| Formula | Symmetry | Theory | Result |
|---|---|---|---|
| Y7Pd2Se2 | Imm2 | r²SCAN | magnetic moment on the palladium atom 0.04 μB |
| Pt2Ru | Immm, orthorhombic | r²SCAN | magnetic moment on the ruthenium atom 1.07 μB; magnetic moment on the platinum atom 0.19 μB |
| MnTl2LiI6 | P-1, triclinic | r2SCAN+U+rVV10 | magnetic moment on the manganese atom 4.39 μB |
| VMnRb2F6 | Fm-3m, cubic | r2SCAN+U | magnetic moment on the manganese atom 4.26 μB; magnetic moment on the vanadium atom -2.27 μB |